First-principles data

Hf2BBi (P-6m2) by r2SCAN+rVV10 -> ΔH_f -0.20 eV/atom